Simulation summary

R32 Ni3S2(10-11) on Pnma Sb2S3(100) | r²SCAN+rVV10 | shortest distance across: 2.23 Å | interface dipole: 0.20 eV
tetragonal InGaAs$_{2}$(001) [zincblende (100)] on top of cubic InAs(100), coincidence cell 4 | r²SCAN+rVV10 | shortest distance across: 2.63 Å
cubic MgAg(110) on top of rhombohedral Sb$_{2}$Te$_{3}$(0001) | r²SCAN+rVV10 | shortest distance across: 2.79 Å | interface dipole: -0.13 eV
P63/mmc V2AlC(0001) on Fm-3m KBr(100) | r²SCAN+rVV10 | shortest distance across: 2.64 Å | interface dipole: 3.40 eV
B2 SmRh(111) on top of hexagonal WS$_{2}$(0001) | r²SCAN+rVV10 | shortest distance across: 2.34 Å | interface dipole: -0.69 eV
α-Th(110) on top of tetragonal AgAlS$_{2}$(101) | r²SCAN+rVV10 | shortest distance across: 2.82 Å | interface dipole: -1.00 eV
orthorhombic Au$_{2}$O$_{3}$(110) on top of cubic GaAs(110) | r²SCAN+rVV10 | shortest distance across: 1.77 Å
Pr(0001)/Rb2PtCl6(110) stack | r²SCAN+rVV10 | shortest distance across: 2.84 Å | interface dipole: -2.00 eV